ScAlB2O6 (R-3), temperature: 300, grain: 20 by Boltzmann equation in r2SCAN => mean lattice thermal conductivity at 300 K by the Boltzmann equation in r2SCAN 20.86 W/(m K), lattice thermal conductivity in its worst direction at 300 K by the Boltzmann equation in r2SCAN 18.85 W/(m K), ratio of the best direction's lattice thermal conductivity to the worst's at 300 K by the Boltzmann equation in r2SCAN 1.16, mean width of the phonons, as a share of their frequency, at 300 K by the Boltzmann equation in r2SCAN 0.90 %, share of the lattice thermal conductivity that is tunnelling between modes at 300 K by the Boltzmann equation in r2SCAN 2.00 %, mean lattice thermal conductivity in r2SCAN at 300 K in grains of 20 nm 7.9 W/(m K)
Al2AuCuTe4 (I-42m), temperature: 300 by Boltzmann equation in r2SCAN => mean lattice thermal conductivity at 300 K by the Boltzmann equation in r2SCAN 1.11 W/(m K), lattice thermal conductivity in its worst direction at 300 K by the Boltzmann equation in r2SCAN 0.79 W/(m K), ratio of the best direction's lattice thermal conductivity to the worst's at 300 K by the Boltzmann equation in r2SCAN 1.61, mean width of the phonons, as a share of their frequency, at 300 K by the Boltzmann equation in r2SCAN 4.20 %, share of the lattice thermal conductivity that is tunnelling between modes at 300 K by the Boltzmann equation in r2SCAN 9.00 %
CoScB2O6 (R-3), temperature: 300 by Boltzmann equation in r2SCAN => mean lattice thermal conductivity at 300 K by the Boltzmann equation in r2SCAN 25.87 W/(m K), lattice thermal conductivity in its worst direction at 300 K by the Boltzmann equation in r2SCAN 20.47 W/(m K), ratio of the best direction's lattice thermal conductivity to the worst's at 300 K by the Boltzmann equation in r2SCAN 1.40, mean width of the phonons, as a share of their frequency, at 300 K by the Boltzmann equation in r2SCAN 0.81 %, share of the lattice thermal conductivity that is tunnelling between modes at 300 K by the Boltzmann equation in r2SCAN 1.11 %
BiLaOSe2 (R-3m), temperature: 300, grain: 50 by Boltzmann equation in r2SCAN+rVV10 => mean lattice thermal conductivity at 300 K by the Boltzmann equation in r2SCAN 3.11 W/(m K), lattice thermal conductivity in its worst direction at 300 K by the Boltzmann equation in r2SCAN 1.17 W/(m K), ratio of the best direction's lattice thermal conductivity to the worst's at 300 K by the Boltzmann equation in r2SCAN 3.48, mean width of the phonons, as a share of their frequency, at 300 K by the Boltzmann equation in r2SCAN 2.17 %, share of the lattice thermal conductivity that is tunnelling between modes at 300 K by the Boltzmann equation in r2SCAN 5.11 %, mean lattice thermal conductivity in r2SCAN with dispersion forces at 300 K in grains of 50 nm 1.8 W/(m K)
YRh(BO3)2 (R-3), temperature: 300 by Boltzmann equation in r2SCAN => mean lattice thermal conductivity at 300 K by the Boltzmann equation in r2SCAN 14.07 W/(m K), lattice thermal conductivity in its worst direction at 300 K by the Boltzmann equation in r2SCAN 12.32 W/(m K), ratio of the best direction's lattice thermal conductivity to the worst's at 300 K by the Boltzmann equation in r2SCAN 1.21, mean width of the phonons, as a share of their frequency, at 300 K by the Boltzmann equation in r2SCAN 1.07 %, share of the lattice thermal conductivity that is tunnelling between modes at 300 K by the Boltzmann equation in r2SCAN 1.96 %
CdHgAs2P2 (P4_1), temperature: 300 by Boltzmann equation in r2SCAN => mean lattice thermal conductivity at 300 K by the Boltzmann equation in r2SCAN 1.32 W/(m K), lattice thermal conductivity in its worst direction at 300 K by the Boltzmann equation in r2SCAN 1.29 W/(m K), ratio of the best direction's lattice thermal conductivity to the worst's at 300 K by the Boltzmann equation in r2SCAN 1.03, mean width of the phonons, as a share of their frequency, at 300 K by the Boltzmann equation in r2SCAN 1.88 %, share of the lattice thermal conductivity that is tunnelling between modes at 300 K by the Boltzmann equation in r2SCAN 5.91 %
Ba7Ru2O12 (P21212), temperature: 300 by Boltzmann equation in r2SCAN (remark: without scattering by spins) => mean lattice thermal conductivity at 300 K by the Boltzmann equation in r2SCAN 1.32 W/(m K), lattice thermal conductivity in its worst direction at 300 K by the Boltzmann equation in r2SCAN 1.17 W/(m K), ratio of the best direction's lattice thermal conductivity to the worst's at 300 K by the Boltzmann equation in r2SCAN 1.31
Na6LaSb3 (R-3m), temperature: 300 by Boltzmann equation in r2SCAN => mean lattice thermal conductivity at 300 K by the Boltzmann equation in r2SCAN 0.80 W/(m K), lattice thermal conductivity in its worst direction at 300 K by the Boltzmann equation in r2SCAN 0.69 W/(m K), ratio of the best direction's lattice thermal conductivity to the worst's at 300 K by the Boltzmann equation in r2SCAN 1.23, mean width of the phonons, as a share of their frequency, at 300 K by the Boltzmann equation in r2SCAN 6.50 %, share of the lattice thermal conductivity that is tunnelling between modes at 300 K by the Boltzmann equation in r2SCAN 35.00 %
AlScCO (R-3m), temperature: 300, grain: 20 by Boltzmann equation in r2SCAN => mean lattice thermal conductivity at 300 K by the Boltzmann equation in r2SCAN 17.38 W/(m K), lattice thermal conductivity in its worst direction at 300 K by the Boltzmann equation in r2SCAN 17.10 W/(m K), ratio of the best direction's lattice thermal conductivity to the worst's at 300 K by the Boltzmann equation in r2SCAN 1.02, mean width of the phonons, as a share of their frequency, at 300 K by the Boltzmann equation in r2SCAN 1.77 %, share of the lattice thermal conductivity that is tunnelling between modes at 300 K by the Boltzmann equation in r2SCAN 1.78 %, mean lattice thermal conductivity in r2SCAN at 300 K in grains of 20 nm 6.03 W/(m K)